Formula  Symmetry  Theory  Result
PbNa$_2$TeO$_6$  #148  HSE06  cell volume V (hexagonal axes) 365.7 Å³; number of formula units Z 3; volume per atom 12.19 Å³
Tl$_4$Cl$_3$Br  #47  MACE-MPA-0 (machine-learned potential)  unit-cell volume 245.4 Å³; number of formula units Z 1
Sn$_3$ZrTeS$_7$  #6  rev-vdW-DF2  volume of the unit cell 292.1 Å³; number of formula units Z 1; volume per atom 24.34 Å³
NbLi$_2$O$_3$  #12  r²SCAN+D3(BJ)-ATM  volume of the unit cell 226.1 Å³; number of formula units Z 4
Al$_2$GaInN$_4$  #6  PET-OMAD-S (machine-learned potential)  cell volume 94.85 Å³; number of formula units Z 1
Gd$_3$Ba$_2$H$_{13}$  #1  PBE  conventional cell volume 223.7 Å³; number of formula units Z 1; volume per atom 12.43 Å³
CaGa2S3Se  P1  HSE06  unit cell volume 174.3 Å³; number of formula units Z 1
europous iodide  #62  r²SCAN  volume of the conventional unit cell (12 atoms) 508.0 Å³; volume per atom 42.33 Å³
Zr$_4$HgC$_2$Bi  #187  vdW-DF-cx  conventional cell volume 143.8 Å³; number of formula units Z 1
Mg$_2$CaH$_6$  #123  AM05+SOC  unit cell volume (9 atoms) 105.8 Å³; volume per atom 11.76 Å³
WAuSe$_3$  #11  r²SCAN+rVV10  unit cell volume (Z = 4) 463.2 Å³
Cu$_3$SbTe$_2$S$_2$  #35  HISS  unit cell volume 374.1 Å³; number of formula units Z 2